formula, symmetry, theory, result, lab value
orthorhombic Na2PtTe2, Cmc2_1, r2SCAN+rVV10 shifted to the HSE06 gap, long-wavelength refractive index 2.87; high-frequency dielectric constant 8.22; refractive index n (λ = 589 nm) 3.77; optical birefringence (λ → ∞) 0.741; double refraction for 589 nm light 1.391; direct-transition absorption onset at α = 1 × 10⁴ cm⁻¹ 2.06 eV, -
tetragonal CsKCa2As2, P4mm, r2SCAN+rVV10 shifted to the HSE06 gap, long-wavelength refractive index 2.39; high-frequency dielectric constant 5.70; refractive index n (λ = 589 nm) 2.73; optical birefringence (λ → ∞) 0.009; double refraction for 589 nm light 0.006; direct-transition absorption onset at α = 1 × 10⁴ cm⁻¹ 2.43 eV, -
monoclinic Ba2CeThO6, P2_1/c, r2SCAN shifted to the HSE06 gap + SOC, long-wavelength refractive index 1.98; high-frequency dielectric constant 3.93; refractive index n (λ = 589 nm) 2.02; optical birefringence (λ → ∞) 0.018; double refraction for 589 nm light 0.019; Vd 31, -
monoclinic Cs2BaI4, C2/m, r2SCAN+rVV10 shifted to the HSE06 gap, long-wavelength refractive index 1.81; high-frequency dielectric constant 3.28; refractive index n (λ = 589 nm) 1.86; optical birefringence (λ → ∞) 0.024; double refraction for 589 nm light 0.026; Vd 26, -
monoclinic NaCdIn2(PO4)3, C2/c, r2SCAN shifted to the HSE06 gap, long-wavelength refractive index 1.66; high-frequency dielectric constant 2.76; refractive index n (λ = 589 nm) 1.68; optical birefringence (λ → ∞) 0.029; double refraction for 589 nm light 0.030; Vd 62, -
NiAs-type MnTe, -, r2SCAN+rVV10 shifted to the HSE06 gap, long-wavelength refractive index 3.32; high-frequency dielectric constant 11.0; refractive index n (λ = 589 nm) 4.16; optical birefringence (λ → ∞) 0.037; double refraction for 589 nm light 0.052; direct-transition absorption onset at α = 1 × 10⁴ cm⁻¹ 2.17 eV, "refractive index 3.26 (at 589 nm), electronic permittivity 11.5 (hexagonal, single crystal, 300 K, unpolarised light, Kramers-Kronig of IR reflectance)"
Ba2Cu2AlF12, P-1, r2SCAN shifted to the HSE06 gap, long-wavelength refractive index 2.00; high-frequency dielectric constant 3.98; refractive index n (λ = 589 nm) 1.58; optical birefringence (λ → ∞) 0.894; double refraction for 589 nm light 0.366; direct-transition absorption onset at α = 1 × 10⁴ cm⁻¹ 0.91 eV, -
tetragonal Rb2NaHoF6, I4/m, r2SCAN shifted to the HSE06 gap, long-wavelength refractive index 1.44; high-frequency dielectric constant 2.07; refractive index n (λ = 589 nm) 1.44; optical birefringence (λ → ∞) 0.001; double refraction for 589 nm light 0.001; Vd 100, -
Li4TbY3S8, R-3m, r2SCAN shifted to the HSE06 gap, long-wavelength refractive index 2.32; high-frequency dielectric constant 5.37; refractive index n (λ = 589 nm) 2.43; optical birefringence (λ → ∞) 0.089; double refraction for 589 nm light 0.108; Vd 15, -
cubic Cs2PaUSe6, Fm-3m, r2SCAN+rVV10 shifted to the HSE06 gap, long-wavelength refractive index 3.05; high-frequency dielectric constant 9.29; refractive index n (λ = 589 nm) 2.62; direct-transition absorption onset at α = 1 × 10⁴ cm⁻¹ 1.06 eV; calculated blueshift of the absorption onset from the bandgap 0.04 eV; direct-transition absorption onset at α = 10 × 10⁴ cm⁻¹ 1.19 eV, -
monoclinic Na2UO2Se2, C2/m, r2SCAN shifted to the HSE06 gap, long-wavelength refractive index 2.36; high-frequency dielectric constant 5.58; refractive index n (λ = 589 nm) 3.42; optical birefringence (λ → ∞) 0.562; double refraction for 589 nm light 2.019; direct-transition absorption onset at α = 1 × 10⁴ cm⁻¹ 2.06 eV, -
cubic Ba2CdUO6, Fm-3m, r2SCAN shifted to the HSE06 gap + SOC, long-wavelength refractive index 2.00; high-frequency dielectric constant 4.01; refractive index n (λ = 589 nm) 2.05; Vd 33; direct-transition absorption onset at α = 1 × 10⁴ cm⁻¹ 4.41 eV; calculated blueshift of the absorption onset from the bandgap 1.08 eV, -
orthorhombic Cs2AgMnS4, Fddd, r2SCAN+rVV10 shifted to the HSE06 gap, long-wavelength refractive index 2.57; high-frequency dielectric constant 6.59; refractive index n (λ = 589 nm) 2.74; optical birefringence (λ → ∞) 0.325; double refraction for 589 nm light 0.928; direct-transition absorption onset at α = 1 × 10⁴ cm⁻¹ 1.08 eV, -
monoclinic NaPb2InCl8, P2/m, r2SCAN+rVV10 shifted to the HSE06 gap, long-wavelength refractive index 1.91; high-frequency dielectric constant 3.66; refractive index n (λ = 589 nm) 1.97; optical birefringence (λ → ∞) 0.022; double refraction for 589 nm light 0.024; Vd 21, -
orthorhombic ScTaRh2Bi2, Pmn2_1, r2SCAN shifted to the HSE06 gap, long-wavelength refractive index 4.20; high-frequency dielectric constant 17.7; refractive index n (λ = 589 nm) 5.40; optical birefringence (λ → ∞) 0.003; double refraction for 589 nm light 0.086; direct-transition absorption onset at α = 1 × 10⁴ cm⁻¹ 1.25 eV, -
monoclinic SrH2Cl2, C2/m, r2SCAN+rVV10 shifted to the HSE06 gap, long-wavelength refractive index 1.56; high-frequency dielectric constant 2.45; refractive index n (λ = 589 nm) 1.58; optical birefringence (λ → ∞) 0.063; double refraction for 589 nm light 0.066; Vd 49, -
clinoatacamite Cu2(OH)3Cl, -, r2SCAN shifted to the HSE06 gap, long-wavelength refractive index 1.82; high-frequency dielectric constant 3.32; refractive index n (λ = 589 nm) 1.87; optical birefringence (λ → ∞) 0.069; double refraction for 589 nm light 0.085; Vd 24, "refractive index 1.848 (clinoatacamite, at 589 nm, greatest principal value); Cu2(OH)3Cl (atacamite, Pnma): size of the birefringence 0.047 (single crystal, at 589 nm)"
rhombohedral RbRh(SeO4)2, R-3, r2SCAN shifted to the HSE06 gap, long-wavelength refractive index 1.85; high-frequency dielectric constant 3.44; refractive index n (λ = 589 nm) 1.90; optical birefringence (λ → ∞) 0.033; double refraction for 589 nm light 0.042; Vd 27, -
Cu3AuS2, R-3m, r2SCAN shifted to the HSE06 gap, long-wavelength refractive index 2.53; high-frequency dielectric constant 6.38; refractive index n (λ = 589 nm) 2.75; optical birefringence (λ → ∞) 0.113; double refraction for 589 nm light 0.131; direct-transition absorption onset at α = 1 × 10⁴ cm⁻¹ 2.67 eV, -
monoclinic Na4PbSi2Se6, C2, r2SCAN+rVV10 shifted to the HSE06 gap, long-wavelength refractive index 2.44; high-frequency dielectric constant 5.93; refractive index n (λ = 589 nm) 2.62; optical birefringence (λ → ∞) 0.140; double refraction for 589 nm light 0.165; Vd 9.5, -
rhombohedral Na4Ho3TmSe8, R-3m, r2SCAN+rVV10 shifted to the HSE06 gap, long-wavelength refractive index 2.37; high-frequency dielectric constant 5.60; refractive index n (λ = 589 nm) 2.52; optical birefringence (λ → ∞) 0.131; double refraction for 589 nm light 0.179; direct-transition absorption onset at α = 1 × 10⁴ cm⁻¹ 3.63 eV, -
monoclinic NaTl2US4, P2/m, r2SCAN+rVV10 shifted to the HSE06 gap, long-wavelength refractive index 2.66; high-frequency dielectric constant 7.09; refractive index n (λ = 589 nm) 2.96; optical birefringence (λ → ∞) 0.367; double refraction for 589 nm light 0.529; direct-transition absorption onset at α = 1 × 10⁴ cm⁻¹ 1.92 eV, -
LiBaDyTe3, Cmcm, r2SCAN+rVV10 shifted to the HSE06 gap, long-wavelength refractive index 2.64; high-frequency dielectric constant 6.99; refractive index n (λ = 589 nm) 3.01; optical birefringence (λ → ∞) 0.090; double refraction for 589 nm light 0.308; direct-transition absorption onset at α = 1 × 10⁴ cm⁻¹ 2.16 eV, -
monoclinic Hf2NiPdSn2, Pm, r2SCAN shifted to the HSE06 gap, long-wavelength refractive index 4.29; high-frequency dielectric constant 18.4; refractive index n (λ = 589 nm) 4.59; optical birefringence (λ → ∞) 0.029; double refraction for 589 nm light 0.051; direct-transition absorption onset at α = 1 × 10⁴ cm⁻¹ 1.25 eV, -